{"compound": "(111)-oriented Cu12ZnAl2GeS16 surface", "space_group": "I-42m", "method": "DFT (r2SCAN)", "surface formation energy [J/m^2]": 0.61}
{"compound": "(001)-oriented Er2O2Te surface", "space_group": "I4/mmm", "method": "DFT (r2SCAN)", "remark": "may be polar", "surface formation energy [J/m^2]": 1.68}
{"compound": "(10-10)-oriented BaMnP2S8 surface", "space_group": "P-3", "system": "film thickness 10.0 Å", "method": "DFT (LDA)", "remark": "doubtful: it includes the strain energy of another functional's geometry", "surface formation energy [J/m^2]": 0.68}
{"compound": "(110)-oriented defect-spinel Al2S3 surface", "system": "top layer a half layer of Al3S6, then Al", "method": "DFT (r2SCAN)", "surface formation energy [J/m^2]": 0.42}
{"compound": "(11-20)-oriented Fe4AlGe surface", "space_group": "P3m1", "method": "DFT (r2SCAN)", "surface formation energy [J/m^2]": 1.47}
{"compound": "(001)-oriented TaW2 surface", "space_group": "C2/m", "system": "film thickness 12.1 Å", "method": "DFT (r2SCAN)", "surface formation energy [J/m^2]": 3.57}
{"compound": "Ag4Hg3Sn2Se9", "space_group": "P1", "system": "(11-1) surface", "method": "r²SCAN+rVV10", "surface formation energy [J/m^2]": 0.41}
{"compound": "(001)-oriented Ba2La7As3S6 surface", "space_group": "I4/mmm", "method": "DFT (r2SCAN)", "surface formation energy [J/m^2]": 0.32}
{"compound": "Pt2PdGe4", "space_group": "R-3m", "system": "(10-11) surface, 10.2 Å film", "method": "r²SCAN+SOC", "remark": "doubtful: it includes the strain energy of another functional's geometry", "surface formation energy [J/m^2]": 0.82}
{"compound": "Na2CN2", "space_group": "C2/m", "system": "(100) surface, 11.8 Å film", "method": "r²SCAN+D3(BJ)", "surface formation energy [J/m^2]": 0.84}
{"compound": "V3O4", "space_group": "P2/c", "system": "(100) surface", "method": "DFT (r2SCAN)", "remark": "may be polar", "surface formation energy [J/m^2]": 1.55}
{"compound": "SrGeO3", "space_group": "Pm-3m", "system": "(310) surface", "method": "DFT (r2SCAN)", "surface formation energy [J/m^2]": 1.24}
{"compound": "YZrSb", "space_group": "I4/mmm", "system": "(001) surface", "method": "DFT (r2SCAN)", "surface formation energy [J/m^2]": 0.88}
{"compound": "(0001)-oriented Pd2BiSe surface", "space_group": "P-6m2", "method": "r²SCAN+rVV10", "surface formation energy [J/m^2]": 0.82}
{"compound": "(111)-oriented double perovskite Sr2LuBiO6 surface", "method": "DFT (r2SCAN)", "surface formation energy [J/m^2]": 1.26}
{"compound": "(110)-oriented Cr2Al3 surface", "space_group": "P4_132", "system": "film thickness 9.1 Å", "method": "HSE12s", "remark": "doubtful: it includes the strain energy of another functional's geometry", "surface formation energy [J/m^2]": 2.18}
{"compound": "(001)-oriented Ta5Mo2 surface", "space_group": "C2/m", "system": "film thickness 7.2 Å", "method": "PET-OMat-S (machine-learned potential)", "surface formation energy [J/m^2]": 2.88}
{"compound": "(30-31)-oriented UPd2Al3 surface", "space_group": "P6/mmm", "method": "DFT (r2SCAN)", "surface formation energy [J/m^2]": 1.67}
{"compound": "Zr4CN", "space_group": "I41md", "system": "(100) surface", "method": "DFT (r2SCAN)", "surface formation energy [J/m^2]": 2.14}
{"compound": "(100)-oriented Y2HfO5 surface", "space_group": "Cmcm", "system": "top layer Y2HfO5, then Y2HfO5", "method": "DFT (r2SCAN)", "surface formation energy [J/m^2]": 0.97}
{"compound": "MgPdSe", "space_group": "F-43m", "system": "(331) surface", "method": "DFT (r2SCAN)", "remark": "perhaps lowered by a distortion", "surface formation energy [J/m^2]": 0.46}
{"compound": "(211)-oriented Ba2Sb2O7 surface", "space_group": "Imma", "method": "r²SCAN+rVV10", "surface formation energy [J/m^2]": 1.32}
{"compound": "(103)-oriented GdCoSi surface", "space_group": "P4/nmm", "system": "top layer Gd0.5Si0.5 (out of GdCoSi), then 0.5 Co (out of GdCoSi), GdCo0.5Si (out of GdCoSi), Gd0.5CoSi0.5 (out of GdCoSi) and GdCoSi", "method": "DFT (r2SCAN)", "surface formation energy [J/m^2]": 1.35}
{"compound": "(103)-oriented LaNb2Ge2 surface", "space_group": "I4/mmm", "method": "DFT (r2SCAN)", "surface formation energy [J/m^2]": 1.50}
{"compound": "(100)-oriented Nb3N surface", "space_group": "Pnma", "system": "film thickness 11.0 Å", "method": "DFT-PBEsol", "surface formation energy [J/m^2]": 2.59}
{"compound": "(100)-oriented Heusler Ni2TaAl surface", "system": "top layer a half layer of Ni, then TaAl", "method": "DFT (r2SCAN)", "surface formation energy [J/m^2]": 2.85}
{"compound": "(0001)-oriented FeAl2Se4 surface", "space_group": "P-3m1", "method": "r²SCAN+rVV10", "surface formation energy [J/m^2]": 0.12}
{"compound": "SrCa2O3", "space_group": "P-3m1", "system": "(10-10) surface, 6.0 Å film", "method": "DFT-PBEsol", "surface formation energy [J/m^2]": 1.84}
{"compound": "(001)-oriented ZnIn2TiO6 surface", "space_group": "Pmmn", "method": "DFT (r2SCAN)", "surface formation energy [J/m^2]": 0.88}
{"compound": "Pb(OH)Cl", "space_group": "C2/m", "system": "(20-3) surface", "method": "r²SCAN+rVV10", "surface formation energy [J/m^2]": 0.33}
{"compound": "(001)-oriented RbKS surface", "space_group": "Pnma", "system": "film thickness 9.4 Å", "method": "DFT (r2SCAN)", "surface formation energy [J/m^2]": 0.28}
{"compound": "(100)-oriented Bi2AsS2 surface", "space_group": "C2/m", "system": "top layer S, then Bi and As", "method": "r²SCAN+rVV10", "surface formation energy [J/m^2]": 0.63}